Calculated properties

r2SCAN gives Na5IrO6 [C2/m] a plasma frequency ωp of 1.12 eV, a √⟨v_F²⟩ of 1.18 ×10⁵ m/s, an interconnect figure of merit ρλ of 49.1 ×10⁻¹⁶ Ω m², an ωp,min of 0.87 eV, a largest principal value of ωp of 1.40 eV and a ρλ along the most favorable axis of 33.4 ×10⁻¹⁶ Ω m². r2SCAN gives MgAu8Ga2 [P-1] a DOS at EF with SOC of 0.22 per eV per atom. r2SCAN gives Zr2RuPd [P4/mmm] a ħω_p (intraband, unscreened) of 5.33 eV, a minimum unscreened plasma energy over polarizations of 5.05 eV, a lowest plasmon energy of 11.72 eV, a plasmonic figure of merit −ε′/ε″ at 633 nm of 0.07, a solar energy absorption of an opaque layer of 41 % and a luminous transmittance T_lum for a 10 nm thin film of 31 %. r²SCAN+rVV10 gives the (001) surface of Sr3SiO [Pnma] a γ_surf of 0.79 J/m2.